First-principles data

monoclinic magnesium iodate (Mg(IO3)2) in P2_1, monoclinic / r2SCAN / heat capacity at 50 K and constant volume: 36.0 J/(mol K) / heat capacity at 100 K and constant volume: 82.8 J/(mol K) / heat capacity at 200 K and constant volume: 140.4 J/(mol K) / heat capacity at 298 K and constant volume: 171.0 J/(mol K) / heat capacity at 600 K and constant volume: 206.1 J/(mol K) / heat capacity at 1000 K and constant volume: 217.8 J/(mol K) [measured: Mg(IO3)2 (phase not stated): heat capacity 51.18 cal/(mol K) (298 to 817 K, anhydrous; constant over 298-817 K, calorimetry)]